Calculated properties

r2SCAN+rVV10 predicts that monolayer MoSSe (S side down) on Ca2N has an unrelaxed work of separation W_sep of 1.870 J/m², an interface distance d of 2.506 angstrom, a WF of the contact of 3.571 eV and a vacuum-level shift ΔE_vac upon sheet adsorption of 0.635 eV.

r2SCAN+rVV10 predicts that the Pb (110)/ML PtSe2 contact has an unrelaxed work of separation W_sep of 0.528 J/m², an interface distance d of 2.821 angstrom and a WF of the contact of 3.749 eV.

r2SCAN+rVV10 gives the Rh (111)/ML WSi2N4 contact an unrelaxed work of separation W_sep of 0.541 J/m², an interface distance d of 3.07 angstrom, a WF of the contact of 5.27 eV and a vacuum-level shift ΔE_vac upon sheet adsorption of -1.04 eV.

r2SCAN+rVV10 gives the IrO2 (110)/ML GaS contact an unrelaxed work of separation W_sep of 0.403 J/m², an interface distance d of 2.292 angstrom, a WF of the contact of 5.980 eV and a vacuum-level shift ΔE_vac upon sheet adsorption of -0.351 eV.